With r2SCAN+rVV10, we obtain for the (101) surface of Zn3TeS2 in No. 9 an E_surf of 0.55 J m-2.
Calculations on TiMoC in No. 31 with GGA-PBEsol yield a lowest optical-branch frequency at the BZ center (negative for an imaginary mode) of 172.2 1/cm.
With r2SCAN+rVV10, we obtain for Sr4TeSe3 in No. 13 (temperature: 300 K) a lattice contribution to the thermal conductivity parallel to a of 6.3 W/(m·K), a κ_ph ∥ b of 5.8 W/(m·K) and a c-axis lattice thermal conductivity of 6.4 W/(m·K).
Calculations on Li2CaCeF8 in No. 82 with r2SCAN meta-GGA yield a formation energy relative to the convex hull of 0.0 meV/atom, an E_coh per atom of 5.16 eV per atom and a mass per unit volume of 3.90 g/cm^3.
With r2SCAN with spin–orbit coupling, we obtain for Zr6Mn2Pt in No. 71 a μ₀M_spin of 0.15 T.
Calculations on Bi8Te3 in No. 166 (under 6 GPa) with BEEF-vdW yield a mean atomic volume of 32.7 Å3/atom.
Calculations on HfZrP2S2 in Imm2 with r2SCAN meta-GGA yield a mean Bader basin volume V_Bader of Hf of 12.2 Å3, a mean Bader basin volume V_Bader of Zr of 12.4 Å3, a mean Bader basin volume V_Bader of P of 20.5 Å3 and a mean Bader basin volume V_Bader of S of 20.9 Å3.
Calculations on Mg2Au4InSn in No. 166 with r2SCAN meta-GGA yield a NN Mg–Au separation of 2.86 Å, a NN Au–In separation of 2.88 Å and a NN Au–Sn separation of 2.93 Å.
With r2SCAN meta-GGA, we obtain for Ba2Mg2B2TeO10 in No. 64 (temperature: 300 K) a 50% thermal conductivity accumulation frequency at 100 nm grain size of 79 1/cm and a 90% thermal conductivity accumulation frequency at 100 nm grain size of 292 1/cm.
Calculations on Ra2ZnReO6 in No. 225 with HSE06 hybrid DFT yield a magnitude of the largest Re magnetic moment within atomic spheres of 0.46 μ_B.
With r2SCAN+rVV10, we obtain for C21H15NO3 in P-1 an electron effective mass at 33° from the normal to the bc plane of 23 m0 and an electron effective mass at 17° from [111] of 49 m0.
With r2SCAN with HSE06 band edges, we obtain for interstitial Ti in dolomite-type BaTi(BO3)2 in R-3 (remark: further charges may be stable; The perfect crystal gains by a distortion that a defect or a carrier set off in another calculation, so it is probably unstable at 0 K, and these numbers are for the undistorted form) an E(3+/4+) - E_VBM of 2.52 eV, an E_CBM - E(3+/4+) of 1.72 eV and an E(2+/3+) - E_VBM of 3.59 eV.
With r2SCAN meta-GGA, we obtain for LaWN3 in Amm2 a L* of 63, a CIELAB a* of 0.00, a CIE b* of -5 and a chroma C* of 5.
Calculations on SrMo2O4(AsO4)2 in No. 14 with r2SCAN meta-GGA yield a strongest IR peak position of 770 1/cm, an intensity of the strongest IR band of 3256 km/mol, a total IR intensity of 14169 km/mol and an ω_LO,max of 1001 1/cm.
Calculations on p-type transport in YSeS in No. 71 with r2SCAN with spin–orbit coupling (remark: The undoped crystal's own electrons and holes change the coefficient by 10 μV/K or more up to 10¹⁸ per cm³ at 600 K and up to 10²⁰ at 900 K, and the second set's often at heavier doping and lower temperature too. Those values, of which some even have their sign reversed, hang on the gap, and on giving electrons and holes the same relaxation time. r2SCAN usually makes a gap too narrow. HSE06 gives these bands a gap of 1.24 eV) yield a Seebeck coefficient S at T = 300 K and doping concentration 1e+18 cm⁻³ of 594 μV K⁻¹, a Seebeck coefficient S at T = 300 K and doping concentration 1e+19 cm⁻³ of 398 μV K⁻¹, a Seebeck coefficient S at T = 300 K and doping concentration 1e+20 cm⁻³ of 215 μV K⁻¹ and a Seebeck coefficient S at T = 300 K and doping concentration 1e+21 cm⁻³ of 67 μV K⁻¹.
With r2SCAN meta-GGA, we obtain for Zr2NbGa in P4/mmm a density of states at the Fermi level of 0.79 per eV per atom.
With GGA-PBEsol, we obtain for CdInGaSiO6 in No. 146 an electron effective mass m* of 0.23 m0.
With r2SCAN meta-GGA, we obtain for Rh6IrGa in P4/mmm an unscreened Drude plasma energy of 5.26 eV, a minimum unscreened plasma energy over polarizations of 3.85 eV, a −ε_1/ε_2 at 633 nm of 0.79, a fraction of incident sunlight absorbed by an opaque specimen of 23 %, a luminous transmittance of a 10 nm thick film of 11 % and a spectral width of the hyperbolic regime of 0.00 eV.
Calculations on electrons in Sr2Ca(BO3)2 in C2/m with HSE06 with spin–orbit coupling yield a Seebeck coefficient S at T = 900 K and doping concentration 1e+18 cm⁻³ of -569 μV K⁻¹, a Seebeck coefficient S at T = 900 K and doping concentration 1e+19 cm⁻³ of -372 μV K⁻¹ and a Seebeck coefficient S at T = 900 K and doping concentration 1e+20 cm⁻³ of -185 μV K⁻¹.
Calculations on VNbW2O10 in No. 99 with optPBE-vdW yield a computed largest gap near E_F of 2.186 eV and a computed energy gap between occupied and unoccupied states of 0.000 eV.
With HSE06 hybrid DFT, we obtain for Ba3CeScS6 in R-3c a computed direct band gap of 2.75 eV.
Calculations on BiSb2AsO6 in No. 2 with HSE06 hybrid DFT yield a computed E_gap of 3.47 eV.
Calculations on Ga4BPAs4 in Imm2 (+2% biaxial strain in the (100) plane, other dimensions held) with PBE0 yield a computed smallest valence-to-conduction band gap at the same k-point of 1.641 eV.
Calculations on a F substitutional on O (F_O) in BiCuOSe in No. 129 with HSE06 hybrid DFT yield an E(0/+) - E_VBM of 1.13 eV and an E_CBM - E(0/+) of 0.00 eV.
With r2SCAN+U, we obtain for CaMn(PO4)2 in No. 12 a Mn 3d electron count per atom (filled states) of 4.8, an occupied Mn 3d band centre relative to the VBM of -4.39 eV, a P 3p electron count per atom (filled states) of 1.0, an occupied P 3p band centre relative to the VBM of -5.15 eV, an O 2p electron count per atom (filled states) of 5.0 and an occupied O 2p band centre relative to the VBM of -2.99 eV.
With r2SCAN meta-GGA, we obtain for CrMnAs in No. 129 a plasma energy ħω_p of 1.08 eV, a square root of the mean-square Fermi velocity of 2.31 ×10⁵ m/s, a λ × ρ_0 of 104 ×10⁻¹⁶ Ω m², a minimum plasma energy ħω_p of 0.93 eV, a largest intraband plasma frequency of 1.15 eV and a ρ_0λ along the best axis of 90.5 ×10⁻¹⁶ Ω m².
With r2SCAN meta-GGA, we obtain for LuTl3 in No. 221 (remark: metallic, and in good metals electrons carry most of the heat) a Pugh's ductility index (B/G) of 4.21, a longitudinal sound velocity of 2.38 km s⁻¹, a sound velocity v_T (shear mode) of 1.01 km s⁻¹, a Debye-averaged speed of sound of 1.14 km s⁻¹, a Debye temperature T_D of 115 K and a κ_L,min of 0.28 W/(m·K).
With r2SCAN with HSE06 band edges, we obtain for interstitial S in Ca5SeS4 in C2/m (in the growth that favours it most) a defect formation energy E^f for a mid-gap Fermi level of 2.24 eV.
Calculations on YbCd2Sb2 in No. 164 with r2SCAN with spin–orbit coupling (remark: The undoped crystal's own electrons and holes change the coefficient by 10 μV/K or more up to 10²¹ per cm³ at 300 K, up to 10²¹ at 600 K and up to 10²¹ at 900 K, and the second set's often at heavier doping and lower temperature too. Those values, of which some even have their sign reversed, hang on the overlap, and on giving electrons and holes the same relaxation time. r2SCAN can close a real gap) yield an undoped electrical conductivity over relaxation time along the a axis at 300 K of 65 ×10¹⁸ per Ω m s, an undoped electrical conductivity over relaxation time along the a axis at 600 K of 110 ×10¹⁸ per Ω m s, an undoped electrical conductivity over relaxation time along the a axis at 900 K of 150 ×10¹⁸ per Ω m s, an undoped electrical conductivity over relaxation time along the c axis at 300 K of 18 ×10¹⁸ per Ω m s, an undoped electrical conductivity over relaxation time along the c axis at 600 K of 25 ×10¹⁸ per Ω m s and an undoped electrical conductivity over relaxation time along the c axis at 900 K of 34 ×10¹⁸ per Ω m s.
Calculations on CoFe2PaO6 in No. 7 with r2SCAN+U yield a mean Bader basin volume V_Bader of Co of 9.8 Å3, a mean Bader basin volume V_Bader of Fe of 8.4 Å3, a mean Bader basin volume V_Bader of Pa of 15.1 Å3 and a mean Bader basin volume V_Bader of O of 11.8 Å3.
With r2SCAN with hybrid band edges, we obtain for amorphous Hf0.9Be0.1O1.9 on GaN (remark: a learned potential made the glass) a hole tunneling barrier of 1.08 eV.
With HSE06 hybrid DFT, we obtain for a H interstitial (H_i) in antifluorite K2Te an E(-/+) - E_VBM of 1.80 eV and an E_CBM - E(-/+) of 1.19 eV.